DFT results

According to r²SCAN, SrCa2Cu2 (P4/mbm) has a unit-cell volume (Z = 2) of 279.7 Å³ and a volume per atom of 27.97 Å³.

At the LDA level, In2 S2 Te1 (I4_1md) shows a unit-cell volume (Z = 4) of 591.2 Å³.

According to r²SCAN, Ag1 Mg3 Y4 (P4/mmm) has a unit-cell volume (8 atoms) of 212.8 Å³ and a volume per atom of 26.60 Å³.

According to LDA, Cd4 S1 Se1 Te2 (R3m) has a unit-cell volume (hexagonal axes) of 709.6 Å³, a number of formula units Z of 3 and a volume per atom of 29.57 Å³.

At the PBE+D3 level, Ba1 O5 Sm2 Zn1 (Pnma) shows a unit-cell volume (Z = 4) of 526.0 Å³ and a volume per atom of 14.61 Å³.

According to r²SCAN, Br6 Ga1 K1 (P1) has a unit-cell volume (Z = 1) of 301.0 Å³.

At the r2SCAN+rVV10 level, Po1 Te1 (P2) shows a unit-cell volume of 213.9 Å³ and a number of atoms in the cell of 6.

At the PBEsol level, N2 Ta1 W1 (Imm2) shows a unit-cell volume of 165.2 Å³, a number of atoms in the cell of 16 and a volume per atom of 10.33 Å³.

According to SevenNet-0 (machine-learned potential), HgMgSeTe (P3m1) has a unit-cell volume of 258.1 Å³ and a number of atoms in the cell of 8.

At the r2SCAN+rVV10 level, Ca2 F2 Li2 S1 Te1 (P4mm) shows a unit-cell volume of 140.2 Å³, a number of atoms in the cell of 8 and a volume per atom of 17.52 Å³.

According to HSE06, Ca1 F6 Si1 (R-3) has a unit-cell volume (hexagonal axes, 24 atoms) of 363.6 Å³.

At the MACE-MPA-0 (machine-learned potential) level, K1 Na1 Pt4 S3 Se3 (Cm) shows a unit-cell volume of 576.0 Å³ and a number of formula units Z of 2.

According to PBEsol, In2 P4 Sn1 Zn1 (Amm2) has a unit-cell volume of 381.5 Å³ and a number of formula units Z of 2.

At the r²SCAN level, Ca1 Ge2 N4 Zn1 (I-4) shows a unit-cell volume of 198.7 Å³, a number of formula units Z of 2 and a volume per atom of 12.42 Å³.

At the r²SCAN level, Si1 Zn4 (I4/m) shows a unit-cell volume of 145.7 Å³ and a number of atoms in the cell of 10.

According to optB88-vdW, Co2GaAl (Fm-3m) has a unit-cell volume of 186.6 Å³, a number of formula units Z of 4 and a volume per atom of 11.66 Å³.

According to PBEsol, K3Cr2P3S12 (P21/c) has a unit-cell volume of 2111 Å³ and a number of atoms in the cell of 80.

According to HSE06, Lu1 Mg1 N1 O1 (P4/mmm) has a unit-cell volume of 47.92 Å³ and a number of formula units Z of 1.

At the r²SCAN level, Nb2 Ta1 W8 (C2/m) shows a unit-cell volume of 360.1 Å³ and a number of formula units Z of 2.

According to r²SCAN, ZnSb2O6 (P42/mnm) has a unit-cell volume of 203.8 Å³ and a number of formula units Z of 2.

According to r2SCAN+rVV10, Ga1 H3 O6 W1 (P6_3) has a unit-cell volume of 233.4 Å³, a number of formula units Z of 2 and a volume per atom of 10.61 Å³.

At the r2SCAN+rVV10 level, Be1 Li1 P1 S4 (P-42c) shows a unit-cell volume (14 atoms) of 259.4 Å³ and a volume per atom of 18.53 Å³.

According to r2SCAN+U, As1 Ni1 O4 (P2_1/c) has a unit-cell volume (12 atoms) of 112.3 Å³.

At the r2SCAN+SOC level, B1 Y1 (Cmcm) shows a unit-cell volume (Z = 4) of 147.7 Å³.